Within r2SCAN+U, the chromium vanadium fluoride Cr2VF6 (space group P21/c) is found to have a total spin moment per formula unit of 5.00 μB.

Within HSE06, 9R-BaGeO3 is found to have a magnetic moment per formula unit of 0.00 μB.

Within r2SCAN+rVV10, the silver sulfide AgS (space group C2/m) is found to have a magnetic moment of 0.00 μB/formula unit.

Within r2SCAN+U, the iron oxide FeO (space group C2/m) is found to have a magnetic moment of 0.00 μB/formula unit.

Y2W3O12 (space group R-3c) was studied in r²SCAN, where its magnetic moment per formula unit equals 0.00 μB.

the barium cobalt sulfide Ba4CoS5 (space group P21/c) was studied in r²SCAN, where its total spin moment equals 0.00 μB per formula unit.

Within r2SCAN+D4, F2 Te1 Th1 (space group P4/nmm) is found to have a net moment of 0.00 μB/formula unit.

B1 Be2 Cu1 S4 (space group Pmn21) was studied in PBE, where its net magnetic moment equals 0.00 μB per formula unit.

the sodium gold scandium oxide Na6AuSc5O12 (space group C2/m) was studied in r²SCAN, where its net magnetic moment equals 0.00 μB per formula unit.

the plutonium zirconium fluoride PuZrF7 (space group P21) was studied in r2SCAN+U, where its net magnetic moment equals 5.00 μB/formula unit.

Al2 Cl2 O5 Pb3 (space group I213) was studied in r2SCAN+rVV10, where its magnetic moment equals 0.00 μB per formula unit.

Within r2SCANh, Ge2 Nb4 O11 S1 (space group Pc) is found to have a total magnetic moment of 0.00 μB/formula unit.

Within r²SCAN, intermetallic LaY2Ru (space group Pnma) is found to have a magnetic moment of 0.2 μB/formula unit.

Within r²SCAN, the rubidium vanadium sulfide RbV12S4 (space group Cmmm) (remark: the magnetic order is undecided) is found to have a total magnetic moment of 0.60 μB per formula unit.

K4Hf5O12 (space group P-3m1) was studied in HSE06, where its net moment equals 0.00 μB/formula unit.

Al1 As4 Ge1 In3 Si1 (space group Cm) was studied in r2SCAN+rVV10, where its net magnetic moment equals 0.00 μB per formula unit.